FeBiPbSe₄ in Imm2, orthorhombic / r2SCAN meta-GGA / volume per atom 27.1 Å^3/atom
ZrAgTe₅ in Cmcm, orthorhombic / r2SCAN+rVV10 / crystal density 6.24 g/cm³ / energy above the convex hull of competing phases 63 meV/atom / cohesive energy 3.54 eV/atom / density of states at the Fermi level 0.26 per eV per atom